Calculated properties

At the PBEsol level, NiCuP2 (P-3m1) shows a unit cell volume of 51.95 Å³, a number of atoms in the cell of 4 and a volume per atom of 12.99 Å³.

According to r2SCAN, Cd2Hg2SeTe3 (P3m1) has a unit cell volume (8 atoms) of 271.7 Å³.